First-principles data

[r2SCAN] K3Cu8Se6 (C2/m): shortest Cu–Se bond length = 2.36 Å, shortest K–Se bond length = 3.31 Å
[r2SCAN] Fr4ZnP2 (R-3m, rhombohedral): electronic band gap at the r2SCAN level without SOC = 0.73 eV
[r2SCAN+rVV10] Sr2CuAgSb2 (P-6m2): E_hull = 21 meV atom⁻¹, cohesive energy E_c = 3.63 eV/atom, mass per unit volume = 6.06 g/cm³, SOC-corrected formation energy = -0.829 eV/atom
[HSE06] MgZn3Se3Te (Pmm2): computed smallest direct gap = 2.263 eV
[r2SCAN] ScZr2Fe (Imm2, orthorhombic): plasma energy ħω_p = 3.32 eV, rms electron group velocity at E_F = 3.51 ×10⁵ m/s, ρλ = 17.0 ×10⁻¹⁶ Ω m², lowest Drude plasma frequency = 2.49 eV, maximum plasma frequency = 3.90 eV, ρ_0λ along the best axis = 13.7 ×10⁻¹⁶ Ω m²
[r2SCAN+rVV10] Sn2BiTaO6 (R3, rhombohedral), Ta-site Zr, 1 in every 4 substituted: unit-cell parameter a = 5.545 Å, unit-cell edge length c = 19.53 Å, mean dopant–neighbour distance over the 6 closest atoms = 2.107 Å, ΔV/V (per-atom volumes) = -1.894 %
[r2SCAN+rVV10] film of cubic gallium nitride (110) on rhombohedral calcium hexafluoroplatinate (12-32): work of separation W_sep = 1.21 J m⁻², shortest interfacial contact distance = 1.84 Å, interface dipole = 0.0463 eV
[r2SCAN+U] FeVO4 (I-4): splitting between the top valence band and the next same-spin band = 0.00 eV
[HSE06] Sr2AgO2Cl (R-3m): computed band gap E_g = 4.2 eV
[r2SCAN+SOC] WC-type NbN (P-6m2, hexagonal) (remark: The undoped crystal's own electrons and holes change the coefficient by 10 μV/K or more up to 10²⁰ per cm³ at 300 K, up to 10²¹ at 600 K and up to 10²¹ at 900 K, and the second set's often at heavier doping and lower temperature too. Those values hang on the overlap, and on giving electrons and holes the same relaxation time. r2SCAN can close a real gap. HSE06 gives these bands no gap): intrinsic a-axis thermopower at 300 K = 27 μV K⁻¹, intrinsic a-axis thermopower at 600 K = 45 μV K⁻¹, intrinsic a-axis thermopower at 900 K = 56 μV K⁻¹, thermopower S (undoped, c direction, 300 K) = 37 μV K⁻¹, thermopower S (undoped, c direction, 600 K) = 62 μV K⁻¹, thermopower S (undoped, c direction, 900 K) = 75 μV K⁻¹
[r2SCAN] Ba2NdRuO6 (Fm-3m): net magnetic moment excluding 4f moments = 0.00 μB per formula unit
[G0W0+BSE] CS2 (P4_2/mnm, tetragonal), P = 6 GPa: E_B of the lowest-lying direct exciton = 0.783 eV, lowest bright exciton energy = 3.251 eV, index of refraction at 589 nm (excitons included) = 2.398
[r2SCAN+rVV10] BaN (C2/m, monoclinic): elastic modulus c11 = 68.1 GPa, elastic modulus c12 = 21.8 GPa, elastic modulus c13 = 15.4 GPa, elastic modulus c22 = 67.9 GPa, elastic modulus c23 = 23.3 GPa, elastic modulus c33 = 59.0 GPa
[r2SCAN+rVV10] PtPb3Bi (P42/mnm): Bader partial charge averaged over Pt sites = -0.90 e, Bader partial charge averaged over Pb sites = 0.25 e, Bader partial charge averaged over Bi sites = 0.15 e
[r2SCAN+U] Cu2PtO5 (C2/c, monoclinic): Bader partial charge averaged over Cu sites = 1.34 e, Bader partial charge averaged over Pt sites = 1.84 e, Bader partial charge averaged over O sites = -0.90 e
[r2SCAN] Sr2Ag2TeSeF2 (P4mm, tetragonal): bandgap pressure coefficient α_P = 53.2 meV/GPa, computed dE_g/d ln V = -2.90 eV, computed logarithmic volume derivative of the minimum direct bandgap = -2.90 eV, modulus of hydrostatic compression = 54.5 GPa
[r2SCAN+rVV10] La4SiBiTe2 (P2/m, monoclinic): enthalpy of formation = -1.5 eV/atom
[r2SCAN+rVV10] AlPSe (C2/m): square root of the a-axis mean-square displacement of Al at 298 K = 0.140 Å, square root of the b-axis mean-square displacement of Al at 298 K = 0.099 Å, root mean square atomic displacement (Al, ∥ c, 298 K) = 0.123 Å, square root of the a-axis mean-square displacement of P at 298 K = 0.158 Å, square root of the b-axis mean-square displacement of P at 298 K = 0.106 Å, root mean square atomic displacement (P, ∥ c, 298 K) = 0.121 Å
[r2SCAN+rVV10] Au3NbTe3Se (R3m, rhombohedral): mass per unit volume = 8.16 g/cm³, cohesive energy E_c = 3.82 eV/atom
[r2SCAN] Y2NbC2 (C2/c, monoclinic): real relative permittivity (n² − k²) at 633 nm = 3.0, imaginary part of the dielectric constant at a wavelength of 633 nm = 8.4
[PBEsol] WNi3 (Pm-3m, cubic): C12 = 232.0 GPa, C44 = 88.97 GPa, maximum site-projected spin moment = 0.553 μB, ν_H = 0.380, v_L (polycrystal) = 5.255 km/s, aggregate shear-wave velocity V_S = 2.310 km/s
[PBEsol+D3(BJ)] C28H14S2 (P-1, triclinic): computed band gap E_g = 1.4 eV
[r2SCAN] lanthanum monotelluride deposited on aluminum nitride (0001): specific interface energy γ_i = 1.71 J m⁻²
[HSE06] Eu2MgSi2O7 (P-421m): computed band gap E_g = 2.2 eV